Compound  Space group  System  Functional  Result
La₆PtBi₂  P6̄2m  -  r2SCAN+rVV10  nearest neighbours (La–Pt) 3.02 Å; nearest neighbours (La–Bi) 3.43 Å
Tl₂Mn(SO₄)₂·6H₂O  P2₁/c  -  r2SCAN+U+rVV10  elastic constant (C46) 0.9 GPa
RhAsTe  P213  on the lattice of RhAsSe  DD-RSH-CAM+SOC  calculated smallest direct gap 1.225 eV
Eu₃Ge₅  P6̄2m  -  r2SCAN meta-GGA  net magnetic moment 0.00 μB per atom